Computed values

According to r2SCAN+rVV10, Fm-3m Cu(111) on I4/m Ti4O5(001), fit 2 has a work of separation of 1.90 J/m², a shortest distance across of 2.48 Å and a contact potential of 2.77 eV. According to r²SCAN, tetragonal Y2Hf2O5Se2 in I4/mmm has a bulk over shear modulus of 2.17, a longitudinal sound speed of 5.42 km/s, a transverse sound speed of 2.90 km/s, a mean sound speed of 3.23 km/s, a Debye temperature of 373 K and a minimum lattice thermal conductivity of 0.94 W/(m K). According to HSEsol, tetragonal Mg4GeSe5 in I4/m (remark: doubtful: the cell's symmetry or starting geometry may have kept it from a lower structure) has a calculated smallest direct gap of 1.673 eV. According to r²SCAN, BiNbO4 in C2/c has an energy above hull of 21 meV/atom, a cohesive energy of 5.63 eV/atom, a density of 7.26 g/cm³ and a formation energy with spin-orbit coupling of -2.206 eV/atom. In the lab, BiNbO4 (phase not stated) shows a density of 7.297 g/cm³ (from XRD lattice parameters). According to r²SCAN, orthorhombic Zr3TiPd2 in Cmmm has a states at the Fermi level per eV per atom of its element (Zr 4d) of 0.93, a states at the Fermi level per eV per atom of its element (Ti 3d) of 0.62 and a states at the Fermi level per eV per atom of its element (Pd 4d) of 0.25. According to r2SCAN+rVV10, the (001) facet of monoclinic SnI2Br2 in C2/c has a surface energy of 0.10 J/m2. According to r²SCAN, orthorhombic CaO3 in Aea2 (at 300 K) has a cubic forces at classical thermal displacements percent of harmonic of 20. At the r²SCAN level, tetragonal SrIr4P3 in P4/mmm shows a density of states within about 0.2 eV of the Fermi level of 0.326 states/eV per atom.